DFT results

1. Ca2ZnGa6 in C2/m: DFT-r2SCAN colour CIELAB (L*) 86, colour CIELAB (a*) 1, colour CIELAB (b*) 1, colour CIELAB (C*) 1
2. GaHf4C3 in P63/mmc, hexagonal: DFT-r2SCAN colour CIELAB (L*) 76, colour CIELAB (a*) 2, colour CIELAB (b*) 6, colour CIELAB (C*) 7
3. Y2MnSi in Amm2: DFT-r2SCAN colour CIELAB (L*) 76, colour CIELAB (a*) -4, colour CIELAB (b*) 3, colour CIELAB (C*) 5
4. ScRb2Se3 in Cmcm, orthorhombic: r2SCAN+rVV10 colour CIELAB (L*) 59, colour CIELAB (a*) 8, colour CIELAB (b*) 25, colour CIELAB (C*) 26
5. In3Mg2Ca3 in Immm, orthorhombic: DFT-r2SCAN colour CIELAB (L*) 84, colour CIELAB (a*) -2, colour CIELAB (b*) 3, colour CIELAB (C*) 3
6. Gd3Ni2 in C2/m: DFT-r2SCAN colour CIELAB (L*) 78, colour CIELAB (a*) 1, colour CIELAB (b*) 1, colour CIELAB (C*) 1
7. Al6GaZn5 in C2/m, monoclinic: DFT-r2SCAN colour CIELAB (L*) 93, colour CIELAB (a*) -1, colour CIELAB (b*) -3, colour CIELAB (C*) 4
8. Cu2Ni4Mo in Cmmm, orthorhombic: DFT-r2SCAN colour CIELAB (L*) 86, colour CIELAB (a*) -1, colour CIELAB (b*) 2, colour CIELAB (C*) 2
9. InAu5Mg4 in P4/mmm, tetragonal: DFT-r2SCAN colour CIELAB (L*) 94, colour CIELAB (a*) 0.00, colour CIELAB (b*) 1, colour CIELAB (C*) 1
10. Ga3MgY in Cmcm, orthorhombic: DFT-r2SCAN colour CIELAB (L*) 74, colour CIELAB (a*) 6, colour CIELAB (b*) -1, colour CIELAB (C*) 6
11. IrRh3La2Si4 in P-4m2, tetragonal: DFT-r2SCAN colour CIELAB (L*) 72, colour CIELAB (a*) 2, colour CIELAB (b*) 2, colour CIELAB (C*) 3
12. La6Pt13Al4 in Im-3m: DFT-r2SCAN colour CIELAB (L*) 76, colour CIELAB (a*) 5, colour CIELAB (b*) 10, colour CIELAB (C*) 11
13. Zn2Au4ZrY in P4/mmm, tetragonal: DFT-r2SCAN colour CIELAB (L*) 77, colour CIELAB (a*) -1, colour CIELAB (b*) 3, colour CIELAB (C*) 3
14. PdNiSb in P4/nmm, tetragonal: DFT-r2SCAN colour CIELAB (L*) 75, colour CIELAB (a*) 6, colour CIELAB (b*) 7, colour CIELAB (C*) 9
15. Au3Ca2Ba in Cmmm, orthorhombic: DFT-r2SCAN colour CIELAB (L*) 69, colour CIELAB (a*) 16, colour CIELAB (b*) 15, colour CIELAB (C*) 21
16. Zn3Au4Ag in I4/mmm, tetragonal: DFT-r2SCAN colour CIELAB (L*) 89, colour CIELAB (a*) 2, colour CIELAB (b*) 6, colour CIELAB (C*) 6